DFT results

When Sr4CuTi3O12 (Im-3m) is calculated with r2SCAN, the wavelength of the reflectance dip is 540 nm and the reflectivity at the dip is 10 %.
When the (110) facet of AuCa2Ga (P4/mmm, no. 123) (10.1 Å thick layer) is calculated with HISS+SOC (remark: doubtful: it includes the strain energy of another functional's geometry), the surface energy per unit area is 0.6 J/m2.